Computed values

r2SCAN+U run on BaFe4O7 (P63/m) finished: isochoric heat capacity (50 K) = 37 J/(mol K), isochoric heat capacity (100 K) = 100 J/(mol K), isochoric heat capacity (200 K) = 190 J/(mol K), isochoric heat capacity (298 K) = 234 J/(mol K), isochoric heat capacity (600 K) = 280 J/(mol K), isochoric heat capacity (1000 K) = 292 J/(mol K)
r2SCAN run on Sm3Sb5O12 (I-43m) finished: isochoric heat capacity (50 K) = 90 J/(mol K), isochoric heat capacity (100 K) = 204 J/(mol K), isochoric heat capacity (200 K) = 338 J/(mol K), isochoric heat capacity (298 K) = 404 J/(mol K), isochoric heat capacity (600 K) = 470 J/(mol K), isochoric heat capacity (1000 K) = 488 J/(mol K)
r2SCAN+U run on SrNi2(PO4)2 (P-1) finished: isochoric heat capacity (50 K) = 32 J/(mol K), isochoric heat capacity (100 K) = 94 J/(mol K), isochoric heat capacity (200 K) = 173 J/(mol K), isochoric heat capacity (298 K) = 220 J/(mol K), isochoric heat capacity (600 K) = 285 J/(mol K), isochoric heat capacity (1000 K) = 308 J/(mol K)
r2SCAN+rVV10 run on In5As3S3 (Pmm2) finished: isochoric heat capacity (50 K) = 98 J/(mol K), isochoric heat capacity (100 K) = 174 J/(mol K), isochoric heat capacity (200 K) = 238 J/(mol K), isochoric heat capacity (298 K) = 256 J/(mol K), isochoric heat capacity (600 K) = 270 J/(mol K), isochoric heat capacity (1000 K) = 273 J/(mol K)
r2SCAN run on Rb2KHoF6 (P21/c) finished: isochoric heat capacity (50 K) = 91 J/(mol K), isochoric heat capacity (100 K) = 157 J/(mol K), isochoric heat capacity (200 K) = 210 J/(mol K), isochoric heat capacity (298 K) = 229 J/(mol K), isochoric heat capacity (600 K) = 244 J/(mol K), isochoric heat capacity (1000 K) = 247 J/(mol K)
r2SCAN run on LaMoO4F (C2/m) finished: isochoric heat capacity (50 K) = 38.5 J/(mol K), isochoric heat capacity (100 K) = 77.0 J/(mol K), isochoric heat capacity (200 K) = 118.3 J/(mol K), isochoric heat capacity (298 K) = 137.2 J/(mol K), isochoric heat capacity (600 K) = 161.0 J/(mol K), isochoric heat capacity (1000 K) = 169.4 J/(mol K)
r2SCAN run on Mn4P6ON12 (I-43m) finished: isochoric heat capacity (50 K) = 34 J/(mol K), isochoric heat capacity (100 K) = 115 J/(mol K), isochoric heat capacity (200 K) = 248 J/(mol K), isochoric heat capacity (298 K) = 343 J/(mol K), isochoric heat capacity (600 K) = 483 J/(mol K), isochoric heat capacity (1000 K) = 536 J/(mol K)
r2SCAN run on NaBrO3 (P213) finished: isochoric heat capacity (50 K) = 26.5 J/(mol K), isochoric heat capacity (100 K) = 56.0 J/(mol K), isochoric heat capacity (200 K) = 84.0 J/(mol K), isochoric heat capacity (298 K) = 98.5 J/(mol K), isochoric heat capacity (600 K) = 115.5 J/(mol K), isochoric heat capacity (1000 K) = 121.0 J/(mol K)